First-principles data

Formula	Space group	Case	Theory	Result
layered Li₂MnO₃	-	-	r2SCAN+U	Mn 3d orbital occupancy per atom 4.8; mean energy of the filled manganese 3d states measured from the valence band edge -3.52 eV; O 2p orbital occupancy per atom 5.1; mean energy of the filled oxygen 2p states measured from the valence band edge -2.31 eV
AgNbSiS₄	P2₁/c	-	r2SCAN+rVV10	formation energy per atom -0.82 eV/atom
LiCaAlN2	P21/c	-	r2SCAN+U ΔSCF, scaled to measurement	estimated lowest 4f→5d absorption energy of Ce³⁺ 1.47 eV
C₂H₆Zn	P2₁/c	-	HSE06+BSE	Eb^exc of the direct-exciton ground state 1.400 eV; first bright exciton energy EX 4.639 eV; refractive index at 589 nm including excitonic effects 1.832
La6Pt2Se3S	C2/m	-	r2SCAN+rVV10	resistivity × MFP, worst axis 50.2 ×10⁻¹⁶ Ω m²
SrAgScTe₃	Cmcm	-	r2SCAN+rVV10	electron effective mass along the a axis 0.36 m₀; me* along b 1.5 m₀; me*[001] 1.9 m₀
LaZnInTe₃	Cmcm	-	r2SCAN+rVV10	D_calc 5.86 g/cm3
HfTi₅In₄	P4/mmm	-	r2SCAN	plasma energy ħω_p 2.86 eV; RMS Fermi velocity 3.74 ×10⁵ m/s; bulk resistivity × electron mean free path 24.5 ×10⁻¹⁶ Ω m²; plasma frequency along the direction where it is lowest 0.96 eV; maximum plasma frequency 3.44 eV; product of resistivity and electron mean free path along the most favourable axis 17.2 ×10⁻¹⁶ Ω m²
KPaVO₅	C2/c	-	r2SCAN	magnitude of the V spin magnetic moment with spin-orbit coupling 0.68 μB; total spin magnetic moment with spin-orbit coupling 0.99 μB per formula unit
Pt7Pd	Fm-3m	-	r2SCAN	average volume per atom 15.3 Å^3/atom
Ba₁₂Cl₅F₁₉	P6̄2m	-	r2SCAN	modulus of rigidity 21.9 GPa; Young's modulus 58.2 GPa; Poisson ratio 0.33; D_calc 4.96 g/cm3; bulk modulus under hydrostatic loading 55.5 GPa; universal elastic anisotropy index 0.03
Nb₅Mo	P4/mmm	Mn substituting for Nb (site 1 of 3), 1 in 20	r2SCAN	substitution energy 0.42 eV
MnRhIrPt	Pmmm	-	r2SCAN	Vzz at the Mn nucleus -0.84 ×10²¹ V/m²; Mn-site field-gradient asymmetry parameter 0.13; unsigned quadrupole coupling constant (QCC) of Mn 6.66 MHz; position of the highest-frequency peak in the manganese NQR spectrum 1.99 MHz; Vzz at the Rh nucleus 1.69 ×10²¹ V/m²
CaTi2O5	Pmmn	-	r2SCAN	average Ca vibrational frequency ωav 196 cm⁻¹; average Ti vibrational frequency ωav 360 cm⁻¹; average O vibrational frequency ωav 436 cm⁻¹
Mg₄ZrTiFe₂Rh₈	I4/mmm	-	PET-OMat-S (machine-learned potential)	VRH shear modulus G 68.93 GPa; Young's modulus (Voigt–Reuss–Hill average) 179.9 GPa; stiffness matrix element C11 227.0 GPa; stiffness matrix element C12 116.0 GPa; stiffness matrix element C13 116.5 GPa; stiffness matrix element C33 229.1 GPa
Sr₂Ca₃Mg	Cmmm	-	r2SCAN	real dielectric function ε1(633 nm) -8.3; Im(ε) at 633 nm 4.4